Simulation summary

a-Si₀.₅₃La₀.₄₇O₁.₇₆₅ by a learned potential -> density 4.396 g/cm3, total atom concentration 67.521 atoms/nm³, mean coordination of the cations 5.540